Simulation summary

MnIr8 [I4/mmm]
functional: r²SCAN
shear modulus G: 211 GPa
modulus of elasticity: 522 GPa

Ba₃Au₂In₄ [C2/m]
functional: r²SCAN
shear modulus G: 18.9 GPa
modulus of elasticity: 48.5 GPa
Poisson ratio (ν): 0.28
density ρ: 7.50 g cm⁻³
bulk modulus under hydrostatic loading: 35.5 GPa
universal anisotropy factor A_U: 0.53

C₇H₅NO₅ [P-1]
functional: r2SCAN+rVV10
shear modulus G: 8.1 GPa
modulus of elasticity: 21.3 GPa
Poisson ratio (ν): 0.31
density ρ: 1.79 g cm⁻³
bulk modulus under hydrostatic loading: 15.8 GPa
universal anisotropy factor A_U: 16

Fe2Co3Ge [P-3m1]
functional: r²SCAN
shear modulus G: 108 GPa
modulus of elasticity: 276 GPa
Poisson ratio (ν): 0.28
density ρ: 8.61 g cm⁻³
bulk modulus under hydrostatic loading: 206 GPa
universal anisotropy factor A_U: 0.55